Calculated properties

crystal  symmetry  method  shear modulus of elasticity [GPa]  modulus of elasticity [GPa]
MnMoO(PO4)  C2/c, monoclinic  r²SCAN  61  163